Calculated properties

Crystal  Symmetry  Method  Result
C18H13FO2  P21, No. 4  r2SCAN+rVV10  unit cell volume (Z = 2) 641.2 Å³
CuSeO3  Pbca, No. 61  DFT (r2SCAN)  unit cell volume (40 atoms) 514.0 Å³; volume per atom 12.85 Å³